Computed values

crystal; space group; method; conventional cell volume [Å³]; number of formula units Z
Ga₄Al₄Sb₅As₃; P3m1; PET-MAD-S 1.6+D3(BJ) (machine-learned potential); 421.1; 1